Computed values

| Formula | Space group | Theory | Result |
|---|---|---|---|
| WMoBeB | Amm2, #38 | r2SCAN meta-GGA | unscreened free-carrier plasma energy ħω_p 5.71 eV; minimum unscreened ħω_p over polarizations 4.90 eV; total solar absorptance of an opaque surface 42 %; luminous transmittance T_lum for a 10 nm thin film 25 %; hyperbolic spectral bandwidth Δ(ħω) 0.00 eV; average interband contribution to Im(ε) in the 800–2500 nm range 31 |
| Sr₂AlSi | Amm2, #38 | r2SCAN meta-GGA | unscreened free-carrier plasma energy ħω_p 2.15 eV; minimum unscreened ħω_p over polarizations 0.96 eV; lowest plasmon energy 11.43 eV; onset of interband transitions 0.36 eV; total solar absorptance of an opaque surface 58 %; luminous transmittance T_lum for a 10 nm thin film 37 % |
| SrMgIn₁₁ | C2/m, #12 | r2SCAN meta-GGA | unscreened free-carrier plasma energy ħω_p 5.48 eV; minimum unscreened ħω_p over polarizations 5.38 eV; lowest plasmon energy 10.89 eV; −ε1/ε2 at 633 nm 1.4; total solar absorptance of an opaque surface 16 %; luminous transmittance T_lum for a 10 nm thin film 14 % |
| Fe₂NiCuN | P4/mmm, #123 | r2SCAN meta-GGA | unscreened free-carrier plasma energy ħω_p 3.49 eV; lowest plasmon energy 12.11 eV; total solar absorptance of an opaque surface 50 %; luminous transmittance T_lum for a 10 nm thin film 30 %; average interband contribution to Im(ε) in the 800–2500 nm range 26 |